Simulation summary

With DFT-LDA, we obtain for Tl2PdHgCl6 in C2/m a transverse elastic wave velocity in the polycrystal of 1.220 km s⁻¹ and an elastic-constant Debye temperature T_D of 141.6 K.
With GGA-PBEsol, we obtain for ScInN2 in Pmmn a transverse elastic wave velocity in the polycrystal of 4.168 km s⁻¹ and an elastic-constant Debye temperature T_D of 604.5 K.